Simulation summary

We ran r²SCAN+U on LiCdMoF6 (P-31c) and found that its magnetic moment is 0.33 μB/atom.